a (112̄0)-oriented Co₃Al₄ surface (R3m, No. 160) (t_film = 4.1 Å) was studied in PBEsol+DMFT, where its Sommerfeld constant equals 108.29 mJ/(mol K²).
Within PBEsol+DMFT, IrCo₄Ni₂ (R3m, No. 160) is found to have a Sommerfeld constant of 101.29 mJ/(mol K²).
CaIr₃Si₂ (Imma, No. 74) was studied in DFT (r2SCAN), where its E_hull equals 27 meV/atom, its atomisation energy per atom equals 6.35 eV per atom, its D(E_F) equals 0.30 per eV per atom, its bare Sommerfeld coefficient equals 4.26 mJ/(mol K²), its ρ_calc equals 11.59 g/cm^3 and its DFT+SOC formation energy equals -0.857 eV per atom.
Zr₂Ta₂Rh (I4/mmm, No. 139) was studied in DFT (r2SCAN), where its E_hull equals 26 meV/atom, its atomisation energy per atom equals 6.88 eV per atom, its D(E_F) equals 0.97 per eV per atom, its bare Sommerfeld coefficient equals 11.50 mJ/(mol K²), its ρ_calc equals 11.5 g/cm^3 and its DFT+SOC formation energy equals -0.332 eV per atom.
TaMo₃ (Immm, No. 71) was studied in DFT (r2SCAN), where its E_hull equals 10 meV/atom, its atomisation energy per atom equals 6.34 eV per atom, its D(E_F) equals 0.43 per eV per atom, its bare Sommerfeld coefficient equals 4.00 mJ/(mol K²), its ρ_calc equals 12.05 g/cm^3 and its DFT+SOC formation energy equals -0.134 eV per atom.
CaAuCdIn (Cmc2₁, No. 36) was studied in DFT (r2SCAN), where its E_hull equals 0.0 meV/atom, its atomisation energy per atom equals 2.83 eV per atom, its D(E_F) equals 0.39 per eV per atom, its bare Sommerfeld coefficient equals 3.64 mJ/(mol K²), its ρ_calc equals 8.24 g/cm^3 and its DFT+SOC formation energy equals -0.604 eV per atom.
Au₄Al in which tin replaces 1 of 4 aluminum atoms was studied in DFT (r2SCAN), where its (V_compound − V_elements)/V_elements equals -1.86 %, its energy of formation ΔE_f equals -0.157 eV/atom and its signed distance to the convex hull of competing phases (negative if stable) equals 0.022 eV/atom.
Mn₅P (Cmmm, No. 65) was studied in DFT (r2SCAN), where its E_hull equals 128 meV/atom, its atomisation energy per atom equals 3.40 eV per atom, its D(E_F) equals 0.65 per eV per atom, its bare Sommerfeld coefficient equals 9.12 mJ/(mol K²) and its ρ_calc equals 6.35 g/cm^3.
CaNiAs (P6₃/mmc, No. 194) was studied in DFT (r2SCAN), where its E_hull equals 0.0 meV/atom, its atomisation energy per atom equals 4.11 eV per atom, its D(E_F) equals 0.63 per eV per atom, its bare Sommerfeld coefficient equals 4.44 mJ/(mol K²) and its ρ_calc equals 4.98 g/cm^3.
amorphous Ta-La-Nb-O (cation ratio Ta:La:Nb = 50:25:25) was studied in r2SCAN+rVV10 (remark: a learned potential made the glass), where its phonon entropy at 300 K equals 2.57 k_B per atom and its phonon zero-point energy equals 67.9 meV/atom.
MgAg₂GeS₄ (I4̄, No. 82) was studied in DFT-PBEsol, where its lowest Γ-point phonon frequency excluding acoustic modes (imaginary reported as negative) equals 29.06 1/cm, its mean linear thermal expansivity at 300 K equals 4.294 ppm/K, its Grüneisen parameter at 300 K equals 0.483, its heat capacity C_p at 300 K equals 181.12 J/(mol K) and its entropy at 298.15 K equals 269.28 J/(mol K).
FeU₂S₅ (C2/c, No. 15) was studied in DFT (r2SCAN), where its molar heat capacity at constant volume at 50 K equals 52.8 J/(mol K), its molar heat capacity at constant volume at 100 K equals 116.0 J/(mol K), its molar heat capacity at constant volume at 200 K equals 169.6 J/(mol K), its molar heat capacity at constant volume at 298 K equals 184.8 J/(mol K), its molar heat capacity at constant volume at 600 K equals 196.0 J/(mol K) and its molar heat capacity at constant volume at 1000 K equals 198.4 J/(mol K).
Within DFT (r2SCAN), La2NiCu3Ga4 (P-4m2) is found to have an E_hull of 28 meV/atom, an atomisation energy per atom of 4.05 eV per atom, a D(E_F) of 0.72 per eV per atom, a bare Sommerfeld coefficient of 16.9 mJ/(mol K²) and a ρ_calc of 7.39 g/cm^3.
MgSe (R3m, No. 160) was studied in DFT-PBEsol, where its mean linear thermal expansivity at 300 K equals 5.166 ppm/K, its Grüneisen parameter at 300 K equals 0.509, its heat capacity C_p at 300 K equals 46.10 J/(mol K) and its entropy at 298.15 K equals 65.76 J/(mol K). When MgSe (phase not stated) is measured, the standard entropy is 62.8 J/(mol K) (298 K). When MgSe (rock salt, Fm-3m) is measured, the heat capacity is 47.98 J/(mol K) (298 K).
Within DFT (r2SCAN), YRu₂GeSi (I4mm, No. 107) is found to have an E_hull of 0.0 meV/atom, an atomisation energy per atom of 5.90 eV per atom, a D(E_F) of 0.42 per eV per atom, a bare Sommerfeld coefficient of 5.00 mJ/(mol K²) and a ρ_calc of 7.62 g/cm^3.
Within DFT (r2SCAN), Au2PdSn (P4/mmm) is found to have an E_hull of 101 meV/atom, an atomisation energy per atom of 3.70 eV per atom, a D(E_F) of 0.42 per eV per atom, a bare Sommerfeld coefficient of 4.00 mJ/(mol K²), a ρ_calc of 14.41 g/cm^3 and a DFT+SOC formation energy of -0.149 eV per atom.